formula; space group; case; functional; lattice thermal conductivity [W/(m K)]; isotopically pure lattice thermal conductivity [W/(m K)]; lattice thermal conductivity in 100 nm grains [W/(m K)]; lattice thermal diffusivity [mm²/s]; isochoric heat capacity [MJ/(m³ K)]; heat capacity weighted anharmonic linewidth percent of frequency
CaCl6MnPb; P-31c, #163; at 300 kelvin; r²SCAN+U+rVV10; 0.88; 0.88; 0.78; 0.60; 1.46; 6.9